Calculated properties

We ran DFT (r2SCAN) on Sc4PS2 (#63) and found that its modulus of rigidity (G) is 50.2 GPa, its E-modulus is 129 GPa, its lateral contraction ratio ν is 0.29, its D_calc is 3.49 g/cm3, its bulk modulus (K) is 101 GPa and its universal anisotropy index A^U is 0.59.
We ran PBEsol with spin–orbit coupling on Pd3Tl2S2 (R-3m) and found that its intrinsic resistivity at 300 K is 62.0 micro-ohm cm.
We ran DFT (r2SCAN) on Sc11Mg9Ag4 (#65) and found that its mean atoms-in-molecules (AIM) charge on Sc is 1.12 e and its mean atoms-in-molecules (AIM) charge on Ag is -2.72 e.
When RbBe4(BO3)3 (#62) is calculated with DFT (r2SCAN), the single-crystal elastic constant C11 is 153 GPa, the single-crystal elastic constant C12 is 74.0 GPa, the single-crystal elastic constant C13 is 39.5 GPa, the single-crystal elastic constant C22 is 191 GPa, the single-crystal elastic constant C23 is 43.1 GPa and the single-crystal elastic constant C33 is 51.5 GPa.
When a sheet of HfTiSnS6 (R3) (2 layers) is calculated with rVV10 (remark: doubtful: the cells may differ in a second way, such as a distortion that only some of them made, so their differences needn't come from the stated change), the surface IP is 6.63 eV.
We ran DFT (r2SCAN) on Y5Si3 in contact with Si(100), with segregated Pd and found that its interfacial energy per unit area (γ_int) is -0.04 J m-2.
We ran DFT (r2SCAN) on the (100) surface of In3S4 (Fd-3m) (ending in 2 S over 2 In and, on the other side, ending in In over 2 S) and found that its mean surface excess energy per unit area is 0.26 J m-2 and its mean tensile surface stress averaged over in-plane directions is 1.4 N/m.
When CaGeTe2 (#6) is calculated with r2SCAN+rVV10 and r2SCAN (remark: signs depend on the cell's orientation), the piezoelectric modulus d11 is -13.4 pC/N, the piezoelectric modulus d12 is 8.5 pC/N, the piezoelectric modulus d13 is -2.5 pC/N, the piezoelectric modulus d15 is 0.5 pC/N, the piezoelectric modulus d24 is 46.7 pC/N and the piezoelectric modulus d26 is -42.6 pC/N.
When CaMg2Cu2 (#139) is calculated with optB86b-vdW, the DOS within ~0.4 eV of EF is 0.473 states/eV per atom.
We ran r2SCAN+rVV10 on a (11-20)-oriented Ge3TeSe2 surface (#156) (Ge3TeSe2-terminated, with Ge3TeSe2 beneath, from the bulk band edges) and found that its surface electron affinity χ is 4.17 eV.
We ran DFT (r2SCAN) on CaLa14Mg (#123) and found that its modulus of rigidity (G) is 17.0 GPa, its E-modulus is 40.3 GPa, its lateral contraction ratio ν is 0.19, its D_calc is 5.51 g/cm3, its bulk modulus (K) is 21.4 GPa and its universal anisotropy index A^U is 0.83.
We ran DFT (r2SCAN) on La2CoGe (#11) and found that its R(450 nm) is 49 %, its R(550 nm) is 47 %, its R(633 nm) is 49 % and its R(650 nm) is 49 %.
When Ca2Mg3Cu2Ga (#8) is calculated with DFT (r2SCAN), the interband ε2 at 0.5 eV is 90, the interband ε2 at 0.75 eV is 66, the interband ε2 at 1 eV is 49, the interband ε2 at 1.25 eV is 33, the interband ε2 at 1.5 eV is 26 and the interband ε2 at 2 eV is 14.
When CeVO4Cl (#12) (at 300 K) is calculated with DFT (r2SCAN), the cubic anharmonic force as a percentage of the harmonic force at classical thermal displacements is 15, the % of heat-carrying phonon scattering from 4ph processes is 15 and the percentage contribution of tunneling to thermal conductivity is 14.
We ran hybrid DFT (HSE06) on brownmillerite Sr2ScGaO5 and found that its calculated min. direct gap is 4.51 eV and its calculated fundamental gap including spin–orbit effects is 4.51 eV.
When YMg2SnN (P4/mmm) is calculated with DFT (r2SCAN) (remark: metallic, and in good metals electrons carry most of the heat), the ratio of bulk to shear moduli (K/G) is 1.29, the longitudinal acoustic velocity is 6.11 km/s, the transverse sound velocity is 3.77 km/s, the average speed of sound is 4.16 km/s, the Debye temperature is 469 K and the theoretical minimum κL is 1.1 W m⁻¹ K⁻¹.
We ran r2SCAN+rVV10 on SrAuVTe3 (#11) and found that its magnitude of e²qQ/h at the V site is 2.01 MHz and its highest nuclear quadrupole resonance frequency of vanadium is 0.427 MHz.
When Al2AsSb (Pmm2) is calculated with DFT-LDA, the hole effective mass mh* harmonically averaged over directions is 0.291 m0.
We ran DFT (PBEsol) on the (001) surface of Ti2Rh3 (I4/mmm) (22.4 Å film) and found that its DOS within ~0.2 eV of EF is 0.690 states/eV per atom.
When Ca2PdZn4Ga3 (#115) is calculated with DFT (r2SCAN), the R(450 nm) is 56 %, the R(550 nm) is 65 %, the R(633 nm) is 62 % and the R(650 nm) is 64 %.
We ran r2SCAN+rVV10 on Na2AgCeBr8 (P-1) and found that its net magnetic moment μ is 0.00 Bohr magnetons per atom.
When Ac2ZnCrO6 (#123) is calculated with hybrid DFT (HSE06), the calculated band-gap energy is 1.76 eV.
We ran DFT (r2SCAN) on BeCdSn2P4 (I-4) and found that its Sn rms vibrational amplitude per axis at 0 K is 3.7 pm and its Sn rms vibrational amplitude per axis at 300 K is 8.7 pm.
We ran DFT (r2SCAN) on a complex of a C substitutional on As and a Si substitutional on Ga in zinc blende GaAs and found that its Eb for C_As⁻¹ + Si_Ga⁺¹ ⇌ (C_As-Si_Ga)⁰ (> 0 is attractive) is 0.45 eV.
When a film of P63/mmc Mg(0001) on P63/mmc InSe(0001) is calculated with r2SCAN+rVV10 (remark: this method failed a lab check: work of separation), the W_sep is 0.303 J m-2.
When a Li monovacancy in LiAsSe2 (#9) (in the growth that favours it most) is calculated with r2SCAN with HSE06 band edges (remark: further charges may be stable), the E_form at the VBM (q = +1) is 0.95 eV, the E_form at the VBM (q = 0) is 0.96 eV and the E_form at the VBM (q = -1) is 1.32 eV.
When Y2MgAu4Si3 (#115) is calculated with DFT (r2SCAN), the modulus of rigidity (G) is 46.7 GPa, the E-modulus is 123 GPa, the lateral contraction ratio ν is 0.32, the D_calc is 9.39 g/cm3, the bulk modulus (K) is 114 GPa and the universal anisotropy index A^U is 0.10.
We ran r2SCAN+rVV10 on Zr-Ba-O glass (cation ratio Zr:Ba = 54:46) (remark: a learned potential made the glass) and found that its material density is 5.345 g/cm3, its E-modulus is 70.873 GPa, its average cation CN is 6.419, its mean bond length ⟨d⟩ is 2.437 Å and its formation energy is -3.462 eV/atom.
When CaNiIrP2 (#119) is calculated with DFT (r2SCAN), the (ρλ)_max (worst transport axis) is 20.5 ×10⁻¹⁶ Ω m².
When electron transport in Si2SeS3 (#8) is calculated with r2SCAN with spin–orbit coupling, the Seebeck coefficient S at T = 300 K and doping concentration 1e+18 cm⁻³ is -538 uV/K, the Seebeck coefficient S at T = 300 K and doping concentration 1e+19 cm⁻³ is -340 uV/K, the Seebeck coefficient S at T = 300 K and doping concentration 1e+20 cm⁻³ is -153 uV/K and the Seebeck coefficient S at T = 300 K and doping concentration 1e+21 cm⁻³ is -38 uV/K.
We ran DFT (r2SCAN) on ZrPtAl (#189) and found that its one-dimensional rms displacement of Zr atoms at 298 K is 0.074 Å, its one-dimensional rms displacement of Pt atoms at 298 K is 0.073 Å and its one-dimensional rms displacement of Al atoms at 298 K is 0.077 Å.
When BaGaF5 (C2/c) is calculated with DFT (r2SCAN), the magnitude of e²qQ/h at the Ga site is 39.3 MHz and the highest nuclear quadrupole resonance frequency of gallium is 21.4 MHz.